wurtzite GaN (space group P63mc), Sn on Ga's site next to interstitial F by HSE06 (remark: shallow levels aren't counted) => highest stable q 1 e, lowest stable charge state q_min 0 e
ZrSiO4 (space group I41/amd), Al on Si's site next to N on O's site by HSE06 (remark: Al_Si–N_O(+6) has rearranged away from the named sites; Al_Si–N_O(+6) may not be converged; shallow levels aren't counted) => highest stable q 6 e